First-principles data

r²SCAN gives Ca2IrH5 (I4mm, tetragonal) an energy of formation of -0.72 eV per atom.